Calculations on Tm2Au5 (C2/m) with DFT-PBE (remark: 4f moments left out) yield a net moment per formula unit of 0.00 μB.